Calculated properties

r2SCAN+rVV10 gives the V-Fe-Al compound V2Fe3Al [#123] (remark: other calculations of this phase find no net moment) a magnetic moment of 1.03 μB per formula unit. r²SCAN gives MnB4 [Pnnm] (remark: other calculations of this phase find no net moment) a magnetic moment of 0.67 μB per formula unit. r²SCAN gives Ca3Zn3Ga8 [Immm] a magnetic moment of 0.00 μB per formula unit. r²SCAN predicts that Fe4Al3Ge [P4/mmm] has a magnetic moment of 0.00 μB per formula unit. r²SCAN predicts that Mn2Fe3GaS8 [R-3m] (remark: doubtful: the cell isn't fully relaxed; another spin order may be lower) has a magnetic moment of 13.00 μB per formula unit. DFT-LDA gives the Mn-Rh-Ni-Al compound MnRhNiAl [#47] (remark: another spin order may be lower) a magnetic moment of 4.31 μB per formula unit. r2SCAN+rVV10 predicts that YSeI [#59] has a magnetic moment of 0.00 μB per formula unit. r²SCAN gives the tungsten arsenide W9As [#129] a magnetic moment of 0.00 μB per formula unit. r²SCAN predicts that Mn3S4 [C2/m] has a magnetic moment of 0.00 μB per formula unit. r²SCAN predicts that Hf2Zr6C3 [R-3m] has a magnetic moment of 0.00 μB per formula unit. r²SCAN gives the Nb-Ta-Co-Cu compound NbTa3Co7Cu [#156] (remark: another spin order may be lower) a magnetic moment of 9.84 μB per formula unit. rVV10 predicts that the platinum manganese sulfide PtMnS4 [#10] (remark: not the ground state) has a magnetic moment of 2.95 μB per formula unit. r2SCAN+rVV10 gives the nickel zirconium selenide NiZrSe5 [#62] a magnetic moment of 0.00 μB per formula unit. TM predicts that the cesium osmium oxide Cs3OsO4 [#139] (remark: other calculations of this phase find no net moment) has a magnetic moment of 1.00 μB per formula unit. r²SCAN gives Pu3Cl3F5 [P-62m] a magnetic moment of 16.00 μB per formula unit. r2SCAN+U predicts that the lead plutonium chloride PbPuCl6 [#148] has a magnetic moment of 4.0 μB per formula unit.